Calculations on Li4MnVW2O12 (space group P1) with r2SCAN+U shifted to the HSE06 gap yield a refractive index extrapolated to infinite wavelength of 2.24, a high-frequency dielectric constant of 5.03, an index of refraction at 589 nm of 2.35, a long-wavelength refractive-index anisotropy of 0.106, a 589 nm birefringence of 0.130 and a photon energy at which the direct absorption coefficient reaches 1 μm⁻¹ of 3.01 eV.
With r2SCAN shifted to the HSE06 gap, we obtain for LiClO4 (space group Pnma) a refractive index extrapolated to infinite wavelength of 1.59, a high-frequency dielectric constant of 2.52, an index of refraction at 589 nm of 1.60, a long-wavelength refractive-index anisotropy of 0.011, a 589 nm birefringence of 0.012 and a constringence of 78.
With r2SCAN+U shifted to the HSE06 gap, we obtain for Li4TaVO6 (space group C2) a refractive index extrapolated to infinite wavelength of 1.95, a high-frequency dielectric constant of 3.81, an index of refraction at 589 nm of 1.99, a long-wavelength refractive-index anisotropy of 0.119, a 589 nm birefringence of 0.135 and a constringence of 33.
With r2SCAN+rVV10 shifted to the HSE06 gap, we obtain for BaAg2SnSe2S2 (space group C2) a refractive index extrapolated to infinite wavelength of 2.56, a high-frequency dielectric constant of 6.56, an index of refraction at 589 nm of 2.82, a long-wavelength refractive-index anisotropy of 0.180, a 589 nm birefringence of 0.270 and a photon energy at which the direct absorption coefficient reaches 1 μm⁻¹ of 2.34 eV.
With r2SCAN shifted to the HSE06 gap, we obtain for AgTiF6 (space group P-1) a refractive index extrapolated to infinite wavelength of 1.69, a high-frequency dielectric constant of 2.86, an index of refraction at 589 nm of 1.74, a long-wavelength refractive-index anisotropy of 0.149, a 589 nm birefringence of 0.181 and a constringence of 14.
With r2SCAN shifted to the HSE06 gap, we obtain for MgSe2 (space group R-3m) a refractive index extrapolated to infinite wavelength of 2.71, a high-frequency dielectric constant of 7.33, an index of refraction at 589 nm of 2.67, a long-wavelength refractive-index anisotropy of 0.715, a 589 nm birefringence of 1.676 and a photon energy at which the direct absorption coefficient reaches 1 μm⁻¹ of 0.90 eV.
With r2SCAN+rVV10 shifted to the HSE06 gap, we obtain for SrCa5Br12 (space group C2/m) a refractive index extrapolated to infinite wavelength of 1.77, a high-frequency dielectric constant of 3.14, an index of refraction at 589 nm of 1.80, a long-wavelength refractive-index anisotropy of 0.032, a 589 nm birefringence of 0.034 and a constringence of 34.
Calculations on SrBiGaO4 (space group Cmcm) with r2SCAN shifted to the HSE06 gap with spin–orbit coupling yield a refractive index extrapolated to infinite wavelength of 2.06, a high-frequency dielectric constant of 4.26, an index of refraction at 589 nm of 2.16, a long-wavelength refractive-index anisotropy of 0.189, a 589 nm birefringence of 0.231 and a constringence of 14.
With r2SCAN shifted to the HSE06 gap, we obtain for Tl2AgNp3O12 (space group R-3m) a refractive index extrapolated to infinite wavelength of 2.32, a high-frequency dielectric constant of 5.37, an index of refraction at 589 nm of 2.50, a long-wavelength refractive-index anisotropy of 0.037, a 589 nm birefringence of 0.138 and a photon energy at which the direct absorption coefficient reaches 1 μm⁻¹ of 2.88 eV.
With r2SCAN+rVV10 shifted to the HSE06 gap, we obtain for C21H14N2O (space group P21) a refractive index extrapolated to infinite wavelength of 1.91, a high-frequency dielectric constant of 3.67, an index of refraction at 589 nm of 2.02, a long-wavelength refractive-index anisotropy of 0.276, a 589 nm birefringence of 0.319 and a constringence of 11.
Calculations on LiPdPaS3 (space group Cmcm) with r2SCAN+rVV10 shifted to the HSE06 gap yield a refractive index extrapolated to infinite wavelength of 2.94, a high-frequency dielectric constant of 8.62, an index of refraction at 589 nm of 4.02, a long-wavelength refractive-index anisotropy of 0.491, a 589 nm birefringence of 1.322 and a photon energy at which the direct absorption coefficient reaches 1 μm⁻¹ of 2.04 eV.
Calculations on BaYMnSe4 (space group P-1) with r2SCAN+rVV10 shifted to the HSE06 gap yield a refractive index extrapolated to infinite wavelength of 3.47, a high-frequency dielectric constant of 12.0, a long-wavelength refractive-index anisotropy of 2.060, a 589 nm birefringence of 1.947 and a photon energy at which the direct absorption coefficient reaches 1 μm⁻¹ of 0.98 eV.
With r2SCAN shifted to the HSE06 gap, we obtain for La3LuZr4O14 (space group R-3m) a refractive index extrapolated to infinite wavelength of 2.03, a high-frequency dielectric constant of 4.14, an index of refraction at 589 nm of 2.07, a long-wavelength refractive-index anisotropy of 0.001, a 589 nm birefringence of 0.002 and a constringence of 40.
With r2SCAN shifted to the HSE06 gap, we obtain for Cs2LaPuO6 (space group Fm-3m) a refractive index extrapolated to infinite wavelength of 2.17, a high-frequency dielectric constant of 4.71, an index of refraction at 589 nm of 2.29, a constringence of 11, a photon energy at which the direct absorption coefficient reaches 1 μm⁻¹ of 3.24 eV and a calculated absorption onset energy minus bandgap of 0.20 eV.
With r2SCAN shifted to the HSE06 gap, we obtain for Ba4NpN5 (space group I4) a refractive index extrapolated to infinite wavelength of 2.55, a high-frequency dielectric constant of 6.50, an index of refraction at 589 nm of 2.82, a long-wavelength refractive-index anisotropy of 0.215, a 589 nm birefringence of 0.271 and a photon energy at which the direct absorption coefficient reaches 1 μm⁻¹ of 2.29 eV.
With r2SCAN+rVV10 shifted to the HSE06 gap, we obtain for La2CdCl8 (space group C2/m) a refractive index extrapolated to infinite wavelength of 1.86, a high-frequency dielectric constant of 3.46, an index of refraction at 589 nm of 1.89, a long-wavelength refractive-index anisotropy of 0.094, a 589 nm birefringence of 0.101 and a constringence of 36.